DFT results

r2SCAN+rVV10 gives HfTe3 [P21/m] (at 300 K) a frequency below which heat is carried (50%) of 40 cm-1 and a frequency below which heat is carried (90%) of 93 cm-1.

r2SCAN+rVV10 gives ordered W<sub>0.25</sub>Mo<sub>0.75</sub>Se<sub>2</sub> [P-6m2] (evaluated at temperature T = 600 K) a frequency below which heat is carried (50%) of 69 cm-1 and a frequency below which heat is carried (90%) of 123 cm-1.

r2SCAN+rVV10 predicts that In<sub>2</sub>S<sub>2</sub>Se<sub>2</sub>Zn [C2] (evaluated at temperature T = 300 K) has a frequency below which heat is carried (50%) of 35 cm-1 and a frequency below which heat is carried (90%) of 70 cm-1.

r2SCAN gives Zn2MnPd2O8 [C2/m] (at 300 K) a frequency below which heat is carried (50%) of 60 cm-1 and a frequency below which heat is carried (90%) of 153 cm-1.

r2SCAN+U predicts that Au<sub>3</sub>FeO<sub>6</sub> [C2/m] (evaluated at temperature T = 300 K) has a frequency below which heat is carried (50%) of 67 cm-1 and a frequency below which heat is carried (90%) of 147 cm-1.

r2SCAN predicts that BaY2F8 [P4/mmm] (at 300 K) has a frequency below which heat is carried (50%) of 54 cm-1 and a frequency below which heat is carried (90%) of 217 cm-1.

r2SCAN gives wurtzite gallium(III) nitride [P6<sub>3</sub>mc] (evaluated at temperature T = 600 K) a frequency below which heat is carried (50%) of 141 cm-1 and a frequency below which heat is carried (90%) of 226 cm-1.

r2SCAN predicts that langasite-type SNGS (evaluated at temperature T = 600 K) has a frequency below which heat is carried (50%) of 56 cm-1 and a frequency below which heat is carried (90%) of 319 cm-1.

r2SCAN+rVV10 gives Ba2ScGaSe5 [Cmc21] (for T = 300 K) a frequency below which heat is carried (50%) of 38 cm-1 and a frequency below which heat is carried (90%) of 105 cm-1.

r2SCAN+rVV10 gives AgGeLaTe<sub>3</sub> [P2<sub>1</sub>/m] (evaluated at temperature T = 300 K) a frequency below which heat is carried (50%) of 27 cm-1 and a frequency below which heat is carried (90%) of 94 cm-1.

r2SCAN+rVV10 predicts that Y2Cl3 [C2/m] (at 300 K) has a frequency below which heat is carried (50%) of 57 cm-1 and a frequency below which heat is carried (90%) of 125 cm-1.

r2SCAN gives Mg<sub>2</sub>OSe [Pmmn] (evaluated at temperature T = 600 K) a frequency below which heat is carried (50%) of 94 cm-1 and a frequency below which heat is carried (90%) of 381 cm-1.

r2SCAN predicts that monoclinic gallium sesquisulfide [Cc] (evaluated at temperature T = 300 K) has a frequency below which heat is carried (50%) of 48 cm-1 and a frequency below which heat is carried (90%) of 94 cm-1.

r2SCAN predicts that BaSrSiO4 [P212121] (at 600 K) has a frequency below which heat is carried (50%) of 54 cm-1 and a frequency below which heat is carried (90%) of 238 cm-1.

r2SCAN predicts that TmAl<sub>3</sub>(BO<sub>3</sub>)<sub>4</sub> (thulium aluminum borate) [R32] (evaluated at temperature T = 300 K) has a frequency below which heat is carried (50%) of 114 cm-1 and a frequency below which heat is carried (90%) of 310 cm-1.

r2SCAN+U gives CuNi<sub>2</sub>O<sub>8</sub>P<sub>2</sub> [P2<sub>1</sub>/c] (evaluated at temperature T = 300 K) a frequency below which heat is carried (50%) of 70 cm-1 and a frequency below which heat is carried (90%) of 162 cm-1.

r2SCAN+U predicts that YMnGeO5 [P-1] (at 600 K) has a frequency below which heat is carried (50%) of 71 cm-1 and a frequency below which heat is carried (90%) of 371 cm-1.

r2SCAN+U predicts that Ca3Mn2Ge3O12 [I41/a] (at 600 K) has a frequency below which heat is carried (50%) of 53 cm-1 and a frequency below which heat is carried (90%) of 200 cm-1.

r2SCAN gives C54 titanium disilicide [Fddd] (evaluated at temperature T = 600 K) a frequency below which heat is carried (50%) of 155 cm-1 and a frequency below which heat is carried (90%) of 292 cm-1.

r2SCAN+rVV10 predicts that Ca<sub>2</sub>InLaSe<sub>4</sub> [P2/m] (evaluated at temperature T = 600 K) (remark: These force constants put the top of the spectrum at 230 cm⁻¹, where frozen waves give 243, so the fit is doubtful) has a frequency below which heat is carried (50%) of 42 cm-1 and a frequency below which heat is carried (90%) of 110 cm-1.

r2SCAN predicts that spinel MnS<sub>4</sub>Sc<sub>2</sub> (evaluated at temperature T = 300 K) has a frequency below which heat is carried (50%) of 49 cm-1 and a frequency below which heat is carried (90%) of 149 cm-1.

r2SCAN gives IO<sub>6</sub>RbSn [P6<sub>3</sub>22] (evaluated at temperature T = 300 K) a frequency below which heat is carried (50%) of 58 cm-1 and a frequency below which heat is carried (90%) of 205 cm-1.

r2SCAN predicts that AlBiCo<sub>2</sub>Nb<sub>2</sub> [I-42d] (evaluated at temperature T = 300 K) has a frequency below which heat is carried (50%) of 63 cm-1 and a frequency below which heat is carried (90%) of 137 cm-1.

r2SCAN predicts that La<sub>8</sub>O<sub>8</sub>SeTe<sub>3</sub> [P4/mmm] (evaluated at temperature T = 300 K) has a frequency below which heat is carried (50%) of 72 cm-1 and a frequency below which heat is carried (90%) of 339 cm-1.

r2SCAN+U predicts that O<sub>6</sub>Ta<sub>2</sub>Ti [P4<sub>2</sub>/mnm] (evaluated at temperature T = 600 K) has a frequency below which heat is carried (50%) of 76 cm-1 and a frequency below which heat is carried (90%) of 249 cm-1.

r2SCAN+rVV10 predicts that AgIn<sub>5</sub>S<sub>8</sub> [P-42m] (evaluated at temperature T = 600 K) has a frequency below which heat is carried (50%) of 31 cm-1 and a frequency below which heat is carried (90%) of 89 cm-1.

r2SCAN gives N<sub>2</sub>SeZr<sub>2</sub> [P6<sub>3</sub>/mmc] (evaluated at temperature T = 300 K) a frequency below which heat is carried (50%) of 103 cm-1 and a frequency below which heat is carried (90%) of 200 cm-1.

r2SCAN+U+rVV10 gives Br<sub>8</sub>CdMn<sub>3</sub> [R-3m] (evaluated at temperature T = 300 K) a frequency below which heat is carried (50%) of 33 cm-1 and a frequency below which heat is carried (90%) of 78 cm-1.

r2SCAN gives Li<sub>8</sub>O<sub>6</sub>Pt [R-3] (evaluated at temperature T = 300 K) a frequency below which heat is carried (50%) of 73 cm-1 and a frequency below which heat is carried (90%) of 244 cm-1.

r2SCAN predicts that Sc3GaO6 [R-3] (at 600 K) has a frequency below which heat is carried (50%) of 88 cm-1 and a frequency below which heat is carried (90%) of 234 cm-1.

r2SCAN predicts that B<sub>4</sub>F<sub>2</sub>Gd<sub>4</sub>O<sub>11</sub> [C2/c] (evaluated at temperature T = 600 K) has a frequency below which heat is carried (50%) of 57 cm-1 and a frequency below which heat is carried (90%) of 471 cm-1.

r2SCAN+rVV10 predicts that ScI3 [R-3] (at 300 K) has a frequency below which heat is carried (50%) of 30 cm-1 and a frequency below which heat is carried (90%) of 75 cm-1.